Computed values

Crystal	Space group	Functional	Result
6H-perovskite Ba3EuRu2O9	-	r2SCAN meta-GGA	DOS at the Fermi level 0.37 per eV per atom
ZrTaMo2	Imm2, no. 44	r2SCAN meta-GGA	imaginary part of the dielectric constant due to interband transitions at 0.5 eV 89; imaginary part of the dielectric constant due to interband transitions at 0.75 eV 51; imaginary part of the dielectric constant due to interband transitions at 1 eV 37; imaginary part of the dielectric constant due to interband transitions at 1.25 eV 31; imaginary part of the dielectric constant due to interband transitions at 1.5 eV 30; imaginary part of the dielectric constant due to interband transitions at 2 eV 27